Task: estimate the DFT-r2SCAN result for Sr₂YAg₅S₆ (C2/m, monoclinic).
Answer: √⟨u_a²⟩ of Y at 298 K 0.092 Å, u_rms(Y) along b at 298 K 0.088 Å, Y c-axis RMS displacement at 298 K 0.096 Å, √⟨u_a²⟩ of S at 298 K 0.103 Å, u_rms(S) along b at 298 K 0.113 Å and S c-axis RMS displacement at 298 K 0.106 Å